Computed values

MEAM (force field) gives tetragonal CrCo₄ (space group I4/m) a cell volume (10 atoms) of 111.2 Å³.

vdW-DF predicts that tetragonal ZnSiAs₂ (space group P4/mmm) (remark: doubtful: it relaxed to a cell whose proportions differ from the given one's by over 8%) has a unit cell volume (Z = 1) of 80.04 Å³.

HISS gives VMo2 (space group I4/mmm) a cell volume (6 atoms) of 86.48 Å³ and a volume per atom of 14.41 Å³.

r2SCAN+rVV10 gives tetragonal Ba₂HfS₄ (space group I4/mmm) a conventional cell volume of 381.6 Å³ and a number of atoms in the cell of 14.